DFT results

Task: estimate the r2SCAN meta-GGA result for the mercury cadmium oxide HgCd₂O₃ (space group Imm2, no. 44).
Answer: ε2^inter(3 eV) 2.2 and ε2^inter(5 eV) 1.8

Q: What does r2SCAN meta-GGA give for the Ca-Zn-Ga compound Ca₂ZnGa₇ (space group P-4m2, no. 115)?
A: The ε2^inter(3 eV) is 21 and the ε2^inter(5 eV) is 5.7.

Task: estimate the r2SCAN meta-GGA result for ZnGaSn2 (space group P4/mmm).
Answer: ε2^inter(0.5 eV) 124, ε2^inter(0.75 eV) 68, ε2^inter(1 eV) 53, ε2^inter(1.25 eV) 58, ε2^inter(1.5 eV) 40 and ε2^inter(2 eV) 18

Task: estimate the r2SCAN meta-GGA result for CaRhPtAl5 (space group Imm2).
Answer: ε2^inter(0.5 eV) 82, ε2^inter(0.75 eV) 44, ε2^inter(1 eV) 36, ε2^inter(1.25 eV) 33, ε2^inter(1.5 eV) 22 and ε2^inter(2 eV) 15

Task: estimate the r2SCAN meta-GGA result for CsCl-type LuRh.
Answer: ε2^inter(3 eV) 6.0 and ε2^inter(5 eV) 14

Q: What does r2SCAN meta-GGA give for the Mg-Pd-Au compound Mg₅Pd₆Au (space group Immm, no. 71)?
A: The ε2^inter(0.5 eV) is 81, the ε2^inter(0.75 eV) is 39, the ε2^inter(1 eV) is 25, the ε2^inter(1.25 eV) is 17, the ε2^inter(1.5 eV) is 15 and the ε2^inter(2 eV) is 12.

Q: What does r2SCAN meta-GGA give for the Cu-Ag-Zn compound Cu₆AgZn₁₂ (space group R-3, no. 148)?
A: The ε2^inter(0.5 eV) is 48, the ε2^inter(0.75 eV) is 13, the ε2^inter(1 eV) is 6.4, the ε2^inter(1.25 eV) is 6.1, the ε2^inter(1.5 eV) is 12 and the ε2^inter(2 eV) is 18.

Task: estimate the r2SCAN meta-GGA result for YbAgSn (space group P-6m2).
Answer: ε2^inter(3 eV) 9.6 and ε2^inter(5 eV) 7.5

Q: What does r2SCAN meta-GGA give for the Ca-Mg-Ni compound CaMg₂Ni (space group Cmcm, no. 63)?
A: The ε2^inter(0.5 eV) is 67, the ε2^inter(0.75 eV) is 36, the ε2^inter(1 eV) is 27, the ε2^inter(1.25 eV) is 24, the ε2^inter(1.5 eV) is 17 and the ε2^inter(2 eV) is 15.

Q: What does r2SCAN meta-GGA give for the thulium indium nitride Tm₃InN (space group Pm-3m, no. 221)?
A: The ε2^inter(0.5 eV) is 0.00, the ε2^inter(0.75 eV) is 0.00, the ε2^inter(1 eV) is 0.00, the ε2^inter(1.25 eV) is 3.2, the ε2^inter(1.5 eV) is 14 and the ε2^inter(2 eV) is 25.

Task: estimate the r2SCAN meta-GGA result for the La-Cu-Zn compound La₆CuZn₅ (space group Immm, no. 71).
Answer: ε2^inter(3 eV) 8.1 and ε2^inter(5 eV) 7.0

Q: What does r2SCAN meta-GGA give for the calcium aluminum nitride Ca₆Al₂N (space group I4/mmm, no. 139)?
A: The ε2^inter(3 eV) is 8.7 and the ε2^inter(5 eV) is 5.3.

Task: estimate the r2SCAN meta-GGA result for Hf2Co2Ga (space group Immm).
Answer: ε2^inter(3 eV) 15 and ε2^inter(5 eV) 9.4

Task: estimate the r2SCAN meta-GGA result for the Sr-Mg-Zn compound Sr₃Mg₅Zn₆ (space group Immm, no. 71).
Answer: ε2^inter(0.5 eV) 81, ε2^inter(0.75 eV) 50, ε2^inter(1 eV) 37, ε2^inter(1.25 eV) 30, ε2^inter(1.5 eV) 26 and ε2^inter(2 eV) 15

Task: estimate the r2SCAN meta-GGA result for the platinum tin silicide PtSnSi (space group R-3m, no. 166).
Answer: ε2^inter(3 eV) 12 and ε2^inter(5 eV) 6.3

Q: What does r2SCAN meta-GGA give for the barium rhodium arsenide BaRh₄As₁₂ (space group Im-3, no. 204)?
A: The ε2^inter(0.5 eV) is 39, the ε2^inter(0.75 eV) is 16, the ε2^inter(1 eV) is 14, the ε2^inter(1.25 eV) is 10, the ε2^inter(1.5 eV) is 7.6 and the ε2^inter(2 eV) is 9.9.

Q: What does r2SCAN meta-GGA give for Sr2Ni4GaGe3 (space group P-4m2)?
A: The ε2^inter(3 eV) is 7.0 and the ε2^inter(5 eV) is 6.3.

Q: What does r2SCAN meta-GGA give for the Rh-Pd-Pt compound RhPd₆Pt (space group P4/mmm, no. 123)?
A: The ε2^inter(3 eV) is 11 and the ε2^inter(5 eV) is 4.5.

Q: What does r2SCAN meta-GGA give for the hafnium zirconium zinc nitride Hf₂ZrZnN (space group Cmcm, no. 63)?
A: The ε2^inter(0.5 eV) is 32, the ε2^inter(0.75 eV) is 19, the ε2^inter(1 eV) is 26, the ε2^inter(1.25 eV) is 19, the ε2^inter(1.5 eV) is 16 and the ε2^inter(2 eV) is 19.

Task: estimate the r2SCAN meta-GGA result for the Mn-Zn compound MnZn₃ (space group P6₃/mmc, no. 194).
Answer: ε2^inter(0.5 eV) 39, ε2^inter(0.75 eV) 29, ε2^inter(1 eV) 21, ε2^inter(1.25 eV) 15, ε2^inter(1.5 eV) 13 and ε2^inter(2 eV) 11

Task: estimate the r2SCAN meta-GGA result for Ca₂GeN₂ (space group P4₂/mbc, no. 135).
Answer: ε2^inter(0.5 eV) 21, ε2^inter(0.75 eV) 7.1, ε2^inter(1 eV) 2.2, ε2^inter(1.25 eV) 0.96, ε2^inter(1.5 eV) 0.81 and ε2^inter(2 eV) 1.8

Q: What does r2SCAN meta-GGA give for the yttrium iridium boride Y₂Ir₅B₂ (space group R-3m, no. 166)?
A: The ε2^inter(0.5 eV) is 90, the ε2^inter(0.75 eV) is 57, the ε2^inter(1 eV) is 47, the ε2^inter(1.25 eV) is 35, the ε2^inter(1.5 eV) is 30 and the ε2^inter(2 eV) is 28.

Q: What does r2SCAN meta-GGA give for the Ag-Zn-In compound Ag₈Zn₄In (space group C2/m, no. 12)?
A: The ε2^inter(3 eV) is 6.4 and the ε2^inter(5 eV) is 3.2.

Q: What does r2SCAN meta-GGA give for the La-Ru-Ir compound La₄RuIr₂ (space group C2/m, no. 12)?
A: The ε2^inter(0.5 eV) is 38, the ε2^inter(0.75 eV) is 29, the ε2^inter(1 eV) is 28, the ε2^inter(1.25 eV) is 27, the ε2^inter(1.5 eV) is 28 and the ε2^inter(2 eV) is 23.